Q: What does DFT (r2SCAN) give for Pt2GaSi2 (platinum gallium silicide) [P6_3/mmc, hexagonal]?
A: The imaginary part of the interband dielectric function at 3 eV is 11 and the imaginary part of the interband dielectric function at 5 eV is 7.3.